With vdW-DF-cx, we obtain for trigonal HgPbSSe in P3m1, trigonal (remark: doubtful: it includes the strain energy of another functional's geometry) a ΔHf of -0.3 eV/atom.
With DFT-r2SCAN, we obtain for hexagonal Pt8LaBaB2 in P6/mmm, hexagonal an intraband plasma frequency of 3.66 eV, an RMS Fermi velocity of 5.75 ×10⁵ m/s, a ρ0λ product of 22.5 ×10⁻¹⁶ Ω m², a ħω_p,min of 2.61 eV, a largest intraband plasma frequency of 5.16 eV and an electrical resistivity times electron mean free path (ρ·λ) for transport along the best axis of 12.3 ×10⁻¹⁶ Ω m².
Calculations on hexagonal CoCsF3 in P63/mmc, hexagonal with DFT-PBEsol yield an electronic density of states near the Fermi level (within about 0.2 eV) of 1.103 states/eV per atom, a spin polarization near the Fermi level of -100 % and a largest on-site spin moment of 2.584 μB.
Calculations on trigonal PuAcBaO6 in P-31c, trigonal with DFT-r2SCAN yield an electron effective mass of 13.00 mₑ.
Calculations on NiSi(001)/SrIn2O4(101), fit 4 with r2SCAN+rVV10 yield a shortest nearest-neighbour distance across the interface of 1.65 Å and an interfacial dipole shift of 0.607 eV.
With DD-r2SCANH, we obtain for rhombohedral PbBaTe2 in R-3m, rhombohedral a calculated bandgap energy of 2.4 eV.
With DFT-r2SCAN, we obtain for Sc4AuC2S in P-6m2 a modulus of rigidity of 64.8 GPa, a Young's modulus of elasticity of 165 GPa, a Poisson coefficient of 0.27, a D_calc of 5.59 g/cm3, a bulk modulus of 121 GPa and a universal anisotropy index A^U of 0.14.
Calculations on tetragonal Mo4Ta in I4/m, tetragonal with DFT-r2SCAN yield a modulus of rigidity of 118 GPa and a Young's modulus of elasticity of 308 GPa.
With DFT-r2SCAN, we obtain for WPt3 in I4/mmm an εd of occupied Pt states of -4.17 eV.
Calculations on monoclinic C8H10N2 in P21/c, monoclinic (under 8 GPa pressure) with evGW@r2SCAN yield a calculated bandgap energy of 9.1 eV.
With DFT-r2SCAN, we obtain for rhombohedral Mo2Ag6O9 in R-3m, rhombohedral a modulus of rigidity of 9 GPa and a Young's modulus of elasticity of 27 GPa.
With r2SCAN+SOC, we obtain for conduction electrons in monoclinic MgY2F8 in C2/m, monoclinic a peak thermoelectric power factor per relaxation time at room temperature for a thermopower magnitude of 100 μV/K or more of 4.9 ×10¹⁰ W/(m K² s).
Calculations on monoclinic PaAcSr2As4 in P2/m, monoclinic with r2SCAN+rVV10 yield an E(VB) − E(VB−1) of 0.23 eV.
Calculations on the orthorhombic IrSbS (010) surface in Pca21, orthorhombic (12.0 Å slab) with DFT-HSE06 yield a calculated bandgap energy of 0.8 eV.
With DFT-PBEsol, we obtain for Mo2Ir3Co3 in P-6m2 an atomic volume of 13 A^3/atom.
Calculations on electrons in IrAsS in Pca21 with r2SCAN+SOC yield a (S²σ/τ)_max at room temperature of 3.2 ×10¹⁰ W/(m K² s), a (S²σ/τ)_max at T = 600 K of 8.1 ×10¹⁰ W/(m K² s) and a (S²σ/τ)_max at T = 900 K of 23 ×10¹⁰ W/(m K² s).
With DFT-r2SCAN, we obtain for monoclinic NbO5P a b-axis hole mass mh,b of 2.6 mₑ, a hole effective mass mh* at 11° from the (001) normal of 4.6 mₑ and a valence-band hole effective mass at an angle of 11° to a of 30 mₑ.
Calculations on orthorhombic SnVO4 in Cmmm, orthorhombic (1:1 superlattice) with DFT-r2SCAN yield a mean bond length at the V site for 6-fold coordination of 1.943 Å.
Calculations on trigonal Ba3OSe2 in P-3m1, trigonal with OFR2 yield an electron effective mass of 0.45 mₑ.
With DFT-r2SCAN, we obtain for La2O2(SO4) in I-42m a mh* (ab plane) of 1.9 mₑ.
Calculations on rhombohedral Ni6Nb2Ta5 in R-3m, rhombohedral with DFT-r2SCAN yield a ρλ figure of merit along the worst transport axis of 15.6 ×10⁻¹⁶ Ω m².
Calculations on triclinic C5H6N10O in P-1, triclinic with r2SCAN+rVV10 yield an electron DOS mass mde of 11 mₑ, an effective density of states for electrons at room temperature of 9.6e+20 per cm³, a spacing of the two lowest CBs of 0.21 eV, a hole DOS effective mass of 22 mₑ, an effective density of states in the valence band at room temperature of 2.6e+21 per cm³ and an E(VB) − E(VB−1) of 0.05 eV.
With DFT-r2SCAN, we obtain for Cu3TiS4 in P-43m an on-site magnetic moment m_Cu of 0.14 μB and an on-site magnetic moment m_S of 0.06 μB.
With r2SCAN+U, we obtain for CaLaFe2O6 in P21/m a dNN(Fe–O) of 1.94 Å, a dNN(Ca–O) of 2.38 Å and a dNN(La–O) of 2.43 Å.